First-principles data

Crystal  Space group  Method  Lightest principal electron mass [m0]  Largest principal value of the conduction-band effective mass tensor [m0]  Electron effective mass for density of states calculations [m0]  Energy of the next band above the CBM at the same k-point, relative to the CBM [eV]  Minimum energy separation to the next conduction band for states near the CBM [eV]  abs(Ec↑ − Ec↓) [eV]
Hg₃SbI₂Cl  Pm  r²SCAN+rVV10  0.06  0.63  0.23  0.66  0.59  0.00
yttrium(III) telluride  Immm  a calculation of effective masses (r²SCAN on HSE06+D3's structure, without spin-orbit coupling)  0.20  1.00  0.44  1.45  0.95  0.00